Simulation summary

With DFT-r2SCAN, we obtain for Bi4MgO9 (space group P2/c) a mean longitudinal polar phonon of 49 meV.
With DFT-r2SCAN, we obtain for MgHgS2 (space group Pmc21) a mean longitudinal polar phonon of 28 meV.
Calculations on CsAuF6 (space group R-3) with DFT-r2SCAN yield a mean longitudinal polar phonon of 17 meV.
With DFT-r2SCAN, we obtain for rhombohedral Cu3TaTeS3 (space group R3m) a mean longitudinal polar phonon of 42 meV.
Calculations on orthorhombic YInTe3 (space group Ama2) with r2SCAN+rVV10 and r2SCAN yield a mean longitudinal polar phonon of 21 meV.